{"formula": "CaMgMn2O4", "sg": "R-3m", "xc": "HSE06, on the structure from r2SCAN", "optical permittivity ε_opt": 3.82}
{"formula": "MgGa2S4", "sg": "C2/c", "xc": "BLYP", "optical permittivity ε_opt": 5.55}
{"formula": "orthorhombic MgCoCrS4 (magnesium cobalt chromium sulfide)", "sg": "Imma, No. 74", "xc": "r2SCAN and HSE06", "optical permittivity ε_opt": 7.42, "phonon contribution to the static permittivity": 2.22, "refr. index": 2.72, "refractive index anisotropy (Δn)": 0.151, "normal-incidence reflectance below the band gap": 0.214, "electronic polarizability [Å³ per formula unit]": 20.2}
{"formula": "rhombohedral CdZnTe2 (cadmium zinc telluride)", "sg": "R3m, No. 160", "xc": "HSE06", "optical permittivity ε_opt": 7.24, "refr. index": 2.69, "refractive index anisotropy (Δn)": 0.018, "normal-incidence reflectance below the band gap": 0.210, "electronic polarizability [Å³ per formula unit]": 20.2}
{"formula": "ilmenite-type NaMgCl3", "xc": "r2SCAN", "optical permittivity ε_opt": 2.58, "phonon contribution to the static permittivity": 3.35, "refr. index": 1.61, "refractive index anisotropy (Δn)": 0.015, "normal-incidence reflectance below the band gap": 0.054, "electronic polarizability [Å³ per formula unit]": 9.39, "experiment": "NaMgCl3 (phase not stated): refractive index = 1.604 (at 589 nm, middle principal value)"}
{"formula": "orthorhombic Ba1 F4 O1 Ti1", "sg": "Pbcm, No. 57", "xc": "r2SCAN", "optical permittivity ε_opt": 3.01, "phonon contribution to the static permittivity": 12.6, "refr. index": 1.74, "refractive index anisotropy (Δn)": 0.200, "normal-incidence reflectance below the band gap": 0.072, "electronic polarizability [Å³ per formula unit]": 9.39}
{"formula": "rhombohedral O6 Sb1 Sc1 Zn2", "sg": "R3, No. 146", "xc": "r2SCANh", "optical permittivity ε_opt": 4.01, "minimum optical phonon frequency at q = 0 [1/cm]": 129, "highest Γ-point phonon frequency including LO–TO splitting [1/cm]": 715}
{"formula": "Ba3Ir2O9", "sg": "R-3c", "xc": "r2SCAN and HSE06", "optical permittivity ε_opt": 4.90, "phonon contribution to the static permittivity": 11.9, "refr. index": 2.21, "refractive index anisotropy (Δn)": 0.154, "normal-incidence reflectance below the band gap": 0.143, "electronic polarizability [Å³ per formula unit]": 27.6}
{"formula": "cubic Li2ZnCl4 (lithium zinc chloride)", "sg": "Fd-3m, No. 227", "xc": "r2SCAN", "optical permittivity ε_opt": 2.97, "phonon contribution to the static permittivity": 5.07, "refr. index": 1.72, "refractive index anisotropy (Δn)": 0.000, "normal-incidence reflectance below the band gap": 0.071, "electronic polarizability [Å³ per formula unit]": 13.0}
{"formula": "hexagonal Nd3BeCrS7 (neodymium beryllium chromium sulfide)", "sg": "P63, No. 173", "xc": "HSE06", "optical permittivity ε_opt": 6.60, "refr. index": 2.57, "refractive index anisotropy (Δn)": 0.068, "normal-incidence reflectance below the band gap": 0.193, "electronic polarizability [Å³ per formula unit]": 40.0}
{"formula": "trigonal Ba1 Ga1 Ge1 H1", "sg": "P3m1, No. 156", "xc": "r2SCAN", "optical permittivity ε_opt": 15.5, "phonon contribution to the static permittivity": 5.74, "refr. index": 3.94, "refractive index anisotropy (Δn)": 0.958, "normal-incidence reflectance below the band gap": 0.355, "electronic polarizability [Å³ per formula unit]": 16.8}
{"formula": "HgAsP", "sg": "R3m", "xc": "r2SCAN and r2SCAN+rVV10", "optical permittivity ε_opt": 13.4, "phonon contribution to the static permittivity": 0.39, "refr. index": 3.65, "refractive index anisotropy (Δn)": 0.592, "normal-incidence reflectance below the band gap": 0.325, "electronic polarizability [Å³ per formula unit]": 14.2}